Simulation summary

DFT (r2SCAN) predicts that AgFeZr$_2$ (space group P4/mmm) has a magnetic moment of 0.00 μB per atom.
DFT-PBEsol predicts that a P-on-S substitution (next to 1 Co and 3 Cr) in GaCoCr$_4$S$_8$ (space group F$\bar{4}$3m) (1/32 substitution) (remark: doubtful: the moment doesn't fit the electron count, so bands are partly filled on this k-mesh) has a net spin moment of the cell of 36 μB and a largest spin moment on one atom of 2.517 μB.
DFT (r2SCAN) gives CuPd$_3$Ni$_2$ (space group P4/mmm) a states at the Fermi level per eV per atom of its element (Ni 3d) of 1.99, a states at the Fermi level per eV per atom of its element (Pd 4d) of 0.65 and a states at the Fermi level per eV per atom of its element (Cu 3d) of 0.24.
DFT-PBEsol gives ZnFe$_6$Ge (space group P4/mmm) (remark: without LO-TO splitting) a highest zone-center phonon of 305 cm⁻¹.
DFT (r2SCAN) gives BaSbO$_2$Cl (space group Cmcm) (T = 600 K) a lattice thermal conductivity (a) of 1.6 W/(m K), a lattice thermal conductivity (b) of 0.90 W/(m K) and a lattice thermal conductivity (c) of 3.7 W/(m K).
DFT (r2SCAN) gives the (100) facet of Zn$_4$RhNiLa$_2$ (space group Amm2) (outermost layer Zn, subsurface LaRh) a work function of 3.83 eV.
r²SCAN+rVV10 with HSE06 band edges predicts that a vacancy on the Cd sublattice in ordered CdTe$_{0.75}$S$_{0.25}$ (space group Pmn2$_1$) (4b site (0.23, 0.68, 0.0)) (remark: further charges may be stable) has a unpaired electrons (charge +2) of 0.00, a unpaired electrons (charge -1) of 1 and a unpaired electrons (charge -2) of 0.00.
BEEF-vdW predicts that Sn$_2$N$_2$Se (space group P6$_3$/mmc) has a density of states within about 0.2 eV of the Fermi level of 0.248 states/eV per atom.
r²SCAN+rVV10 shifted to the HSE06 gap predicts that CaBr$_2$·6H$_2$O (space group P321) has an onset of direct absorption at 1 per μm of 5.46 eV, a theoretical onset above band gap of 0.10 eV, an onset of direct absorption at 10 per μm of 6.56 eV, a direct absorption at 589 nm of 0.00 per μm and an efficiency of an ideal solar cell 0.5 μm thick by direct absorption of 0.0 %.
DFT (r2SCAN) predicts that PtCa$_4$ (space group I4$_1$/amd) has an electrons outside the atoms per formula unit of 0.59.
r²SCAN+rVV10 predicts that LiGaBr4 (space group P21/c) has a hole mass (along b) of 2.4 m_e, a hole mass (at 12° from the normal to the bc plane) of 6.1 m_e and a hole mass (at 12° from c) of 10 m_e.
DFT (r2SCAN) gives Ga$_4$Sr$_5$ (space group C2/m) a states at the Fermi level per eV per atom of its element (Sr 4d) of 0.43, a states at the Fermi level per eV per atom of its element (Ga 4s) of 0.011 and a states at the Fermi level per eV per atom of its element (Ga 4p) of 0.68.
DFT-PBEsol gives Au2ScInS4 (space group P2221) (remark: doubtful: it relaxed to a cell whose proportions differ from the given one's by over 8%) a volume of 22.8 Å³ per atom.
r²SCAN+rVV10 predicts that AlInScN$_3$ (space group P3m1) (biaxially strained by -1% in the (0001) plane) has an energy relative to the unstrained cell of 3.718 meV/atom and a mean in-plane stress, positive in tension of -5.432 GPa.
r²SCAN+rVV10 shifted to the HSE06 gap predicts that AmAl$_2$Br$_8$ (space group P2/c) has a refractive index at long wavelengths of 1.82, an electronic permittivity of 3.31, a refractive index at 589 nm of 1.86, a birefringence at long wavelengths of 0.034, a birefringence at 589 nm of 0.040 and an onset of direct absorption at 1 per μm of 3.02 eV.
r²SCAN+U gives TaMnMgO$_6$ (space group P4$_2$nm) a field gradient Vzz (Mg) of -0.96 ×10²¹ V/m², a field gradient's asymmetry (Mg) of 0.77, a quadrupole coupling size (Mg) of 4.61 MHz, a highest NQR line (Mg) of 1.27 MHz, a field gradient Vzz (Mn) of -1.40 ×10²¹ V/m² and a field gradient's asymmetry (Mn) of 0.77.
hybrid DFT (HSE06) predicts that an Ir-on-Si substitution in Si$_4$N$_2$O$_5$ glass (remark: this method missed its lab check in oxides; a learned potential made the glass; HSE06 spreads holes too much in silica) has a standard deviation over sites of the vertical level above valence band (charge +1 to 0) of 0.45 eV, a standard deviation over sites of the vertical level above valence band (charge 0 to -1) of 0.36 eV, a standard deviation over sites of the vertical level above valence band (charge -1 to 0) of 0.54 eV and a standard deviation over sites of the vertical level above valence band (charge -2 to -1) of 0.50 eV.
r²SCAN+U predicts that VK$_3$F$_6$ (space group C2/m) (remark: elastically unstable) has an elastic constant (C11) of 65.4 GPa, an elastic constant (C12) of 18.9 GPa, an elastic constant (C13) of 32.9 GPa, an elastic constant (C22) of 59.3 GPa, an elastic constant (C23) of 39.4 GPa and an elastic constant (C33) of 67.4 GPa.
GFN1-xTB (tight binding) gives a Ga-on-Ge substitution in GeSi$_{12}$C (space group R3m) (1/4 substitution) a density of states within about 0.4 eV of the Fermi level of 0.129 states/eV per atom.
DFT (r2SCAN) gives Ag$_7$CsS$_4$ (space group P4/n) an electrons per atom (filled shells, Cs 5p) of 6.0, a band centre from the valence band top (filled shells, Cs 5p) of -8.45 eV, an electrons per atom (filled shells, Ag 4d) of 9.8, a band centre from the valence band top (filled shells, Ag 4d) of -3.91 eV, an electrons per atom (filled shells, S 3p) of 5.0 and a band centre from the valence band top (filled shells, S 3p) of -2.95 eV.
r²SCAN + spin-orbit coupling predicts that SrFeGa3 (space group Pm-3m) has an orbital moments (spins along a, Fe) of 0.037 μB.
r²SCAN+U gives GaFe$_3$Li$_4$O$_8$ (space group R$\bar{3}$m) an electron effective mass of 3.20 electron masses.
MN15 gives stannite-type GaZn$_2$CuS$_4$ a theoretical band gap of 4.33 eV.
DFT (r2SCAN) gives Fe2Si3 (space group P-4c2) a nearest neighbours (Fe–Si) of 2.18 Å.